First-principles data

NaRa2ReO6 in Fm-3m, no. 225 by DFT-r2SCAN → energy above hull (E_hull) 0.0 meV/atom, E_coh 5.36 eV per atom, theoretical density 8.39 g/cc, spin-orbit-corrected formation energy per atom -2.488 eV per atom